First-principles data

Formula, Symmetry, Case, Method, Result, measured
Al5C3N, P63mc, "(10-10) biaxial strain, ε = +3%", GGA-PBEsol, lowest Γ-point phonon frequency excluding acoustic modes (imaginary reported as negative) 77.70 cm-1; one-third of the trace of the high-frequency dielectric tensor 7.486; long-wavelength refractive index n∞ averaged over polarisation directions 2.736, -
Ta4N3, I4/mmm, -, GGA-PBEsol, lowest Γ-point phonon frequency excluding acoustic modes (imaginary reported as negative) 78.01 cm-1, -
ZrCu2Hg, Fm-3m, constrained to the ZrCu2Zn lattice, HSE12, lowest Γ-point phonon frequency excluding acoustic modes (imaginary reported as negative) 151.0 cm-1, -
ZnSnSb2, I-42d, "(001) biaxial strain, ε = +1.2%", optPBE-vdW, lowest Γ-point phonon frequency excluding acoustic modes (imaginary reported as negative) 40.16 cm-1, -
La2Ag6AlGa3, P-6m2, -, r²SCAN, lowest Γ-point phonon frequency excluding acoustic modes (imaginary reported as negative) 49.71 cm-1, -
Na2KPS4, I-42m, -, r²SCAN, lowest Γ-point phonon frequency excluding acoustic modes (imaginary reported as negative) 70.51 cm-1; one-third of the trace of the high-frequency dielectric tensor 3.394; long-wavelength refractive index n∞ averaged over polarisation directions 1.842; linear birefringence (e-ray index minus o-ray index) 0.000, -
InGa2Sb3, C222, -, r²SCAN, lowest Γ-point phonon frequency excluding acoustic modes (imaginary reported as negative) 46.45 cm-1; mean phonon thermal conductivity κph at a temperature of 300 K 13.48 W/(m K); average lattice thermal conductivity of the isotopically pure crystal at 300 K 13.60 W/(m K), -
HgZn5S6, C222, -, r²SCAN, lowest Γ-point phonon frequency excluding acoustic modes (imaginary reported as negative) 45.97 cm-1; mean phonon thermal conductivity κph at a temperature of 300 K 5.070 W/(m K); average lattice thermal conductivity of the isotopically pure crystal at 300 K 5.209 W/(m K), -
ZrTi2NbN4, R3m, -, GGA-PBEsol, lowest Γ-point phonon frequency excluding acoustic modes (imaginary reported as negative) 139.2 cm-1, -
TaNb3Ti2C3, P3m1, -, PET-MAD-S 1.6 (machine-learned potential), lowest Γ-point phonon frequency excluding acoustic modes (imaginary reported as negative) 28.17 cm-1, -
TaNi, P4/nmm, +0.75% biaxial strain in the (001) plane, GGA-PBEsol, lowest Γ-point phonon frequency excluding acoustic modes (imaginary reported as negative) 139.8 cm-1, -
Zr2N2O, I4/mmm, -, vdW-DF3-opt1, lowest Γ-point phonon frequency excluding acoustic modes (imaginary reported as negative) 158.2 cm-1, -
MgZn2WAs4, I-42m, -, r²SCAN, lowest Γ-point phonon frequency excluding acoustic modes (imaginary reported as negative) 58.53 cm-1, -
2H-AlP, -, "(0001) biaxial strain, ε = -0.8%", GGA-PBEsol, "lowest Γ-point phonon frequency excluding acoustic modes (imaginary reported as negative) 97.89 cm-1; mean phonon thermal conductivity κph at a temperature of 300 K 75.91 W/(m K); lattice contribution to the thermal conductivity normal to the c axis at 300 K 76.12 W/(m K); κL,c(300 K) 75.48 W/(m K); average lattice thermal conductivity of the isotopically pure crystal at 300 K 75.91 W/(m K)", "unstrained AlP (F-43m): thermal conductivity 0.9 W/(cm K), or 90 W/(m K) (300 K); unstrained AlP (zincblende, F-43m): thermal conductivity 90 W/(m K) (298 K)"
Pd3InSnBi, R3, constrained to the Au3InSnBi lattice, HSE, lowest Γ-point phonon frequency excluding acoustic modes (imaginary reported as negative) 39.05 cm-1, -
awaruite (Ni3Fe), -, "+2.4% biaxial strain in (001), no Poisson relaxation", HSE, lowest Γ-point phonon frequency excluding acoustic modes (imaginary reported as negative) 190.1 cm-1, -